First-principles data

Zr3Ir6Fe2Co in C2/m
functional: WC
remark: another spin order may be lower
net magnetic moment: 3.81 μB per formula unit

Pt2CoNi9 in P4/mmm
functional: r²SCAN
total magnetic moment: 9.50 μB/formula unit

TiSe2 in P-3m1
functional: PBE
net magnetic moment: 0.00 μB per formula unit

RbFeCl4 in I41/a
functional: r²SCAN+U
net moment: 0.00 μB/formula unit